Computed values

## hexagonal La5AuGe3 (space group P-62m)
r2SCAN results
formation energy: -0.8 eV per atom

## orthorhombic Y2NiRuAl (space group Imm2)
r2SCAN results
remark: metallic, and in good metals electrons carry most of the heat
bulk over shear modulus: 3.23
longitudinal sound speed: 4.85 km/s
transverse sound speed: 2.27 km/s
mean sound speed: 2.56 km/s
Debye temperature: 283 K
minimum lattice thermal conductivity: 0.72 W/(m K)

## orthorhombic CaMgGeO4 (space group Pnma)
HSE06 results
formation energy: -2.5 eV per atom

## orthorhombic ordered Cs0.5Rb0.5Mg0.75Cd0.25P (space group Fmm2)
r2SCAN results
static dielectric constant: 11

## hexagonal Ba2Ag3Sn6 (space group P-62m)
r2SCAN results
interband ε2 (3 eV): 15
interband ε2 (5 eV): 4.0

## HfTi2Sn (space group Cmcm), (110) surface
r2SCAN results
surface ionization energy: 3.9 eV

## orthorhombic LaMn2Ni3 (010) (space group Cmmm)
RPBE results
adsorption energy of N by RPBE: -0.82 eV

## orthorhombic YB2C (space group Pbam)
r2SCAN results
states at the Fermi level per eV per atom of its element (Y 4d): 0.42
states at the Fermi level per eV per atom of its element (B 2p): 0.13
states at the Fermi level per eV per atom of its element (C 2p): 0.077

## orthorhombic Mg2Ag3Ga3 (space group Pmmm)
r2SCAN results
resistivity times mean free path along worst axis: 11.1 ×10⁻¹⁶ Ω m²

## monoclinic AgPd2Te4 (space group P2/m)
r2SCAN+rVV10 results
permittivity at 633 nm (ε1): -9.8
permittivity at 633 nm (ε2): 21

## tetragonal FePd8 (space group I4/mmm)
r2SCAN results
volume: 15 Å³ per atom

## monoclinic barium metavanadate (space group C2/m)
HSE06 results
calculated least direct gap: 4.07 eV
calculated band gap with spin-orbit coupling: 3.92 eV

## monoclinic Sr2CP2BrI (space group Cm)
PBEsol results
volume: 30 Å³ per atom

## cubic AuBiAs (space group P213)
PBEsol results
bulk modulus: 89 GPa

## Ag2GeS3 (space group Cc)
r2SCAN results
electronic permittivity: 7.41
ionic permittivity: 3.17
refractive index: 2.72
birefringence: 0.140
reflectance below the gap: 0.214
electronic polarisability: 21.7 Å³ per formula unit

## BeSnP2 (space group I-42d), temperature: 300
Boltzmann equation in PBEsol results
mean lattice thermal conductivity at 300 K by the Boltzmann equation in PBEsol: 31.13 W/(m K)
lattice thermal conductivity in its worst direction at 300 K by the Boltzmann equation in PBEsol: 29.21 W/(m K)
ratio of the best direction's lattice thermal conductivity to the worst's at 300 K by the Boltzmann equation in PBEsol: 1.10
mean width of the phonons, as a share of their frequency, at 300 K by the Boltzmann equation in PBEsol: 0.34 %
share of the lattice thermal conductivity that is tunnelling between modes at 300 K by the Boltzmann equation in PBEsol: 0.41 %

## trigonal MgGeTeO6 (space group P-31c), T/K = 300
r2SCAN results
lattice thermal conductivity (a): 15 W/(m K)
lattice thermal conductivity (b): 15 W/(m K)
lattice thermal conductivity (c): 6.3 W/(m K)

## tetragonal Sc3Ru2 (space group I4/mmm)
r2SCAN results
states at the Fermi level: 0.48 per eV per atom

## zinc-blende BeS (space group F-43m), Be vacancy, in the growth that favours it most
r2SCAN with HSE06 band edges results
formation energy with Fermi level at valence band top (charge +2): 2.04 eV
formation energy with Fermi level at valence band top (charge -1): 3.46 eV
formation energy with Fermi level at valence band top (charge -2): 5.62 eV

## monoclinic BaPt(AsO4)2 (space group C2/m)
HSE06 results
electronic permittivity: 3.56
refractive index: 1.89
birefringence: 0.093
reflectance below the gap: 0.094
electronic polarisability: 19.1 Å³ per formula unit

## monoclinic CuTaO3 (space group C2/m)
r2SCAN results
volume: 14 Å³ per atom

## I4/mmm Sr3Ti2O7(001) on Pnma Sb2Se3(100)
r2SCAN+rVV10 results
work of separation: 0.324 J/m²
shortest distance across: 3.01 Å
interface dipole: -0.564 eV

## SrCoZn2Ga (space group P4/mmm), (100) surface, ending in CoZnGa over SrZn and, on the other side, ending in SrZn over CoZnGa
r2SCAN results
mean surface energy: 1.12 J/m²
mean tensile surface stress averaged over directions: 1.7 N/m

## tetragonal ScZrMoO6 (space group P42nm)
r2SCAN+U results
highest phonon frequency: 805 cm-1
mean phonon frequency: 362 cm-1
Debye temperature of the mean phonon frequency: 694 K
widest phonon gap: 69 cm-1
zero point energy: 67.2 meV/atom
isochoric specific heat at 298 K: 0.523 J/(g K)